DFT results

Compound & Space group & Functional & Long-wavelength index of refraction & High-frequency relative permittivity & Refractive index n (λ = 589 nm) & Optical anisotropy Δn in the long-wavelength limit & Birefringence (λ = 589 nm) & Abbe no. & observed \\
\hline
LTO lanthanum cuprate & - & r²SCAN shifted to the HSE06 gap & 2.19 & 4.78 & 2.27 & 0.219 & 0.304 & 16 & electronic permittivity 5 \\
La2MnTiO6 & P21/c & r²SCAN+U shifted to the HSE06 gap & 2.18 & 4.77 & 2.25 & 0.026 & 0.027 & 21 & - \\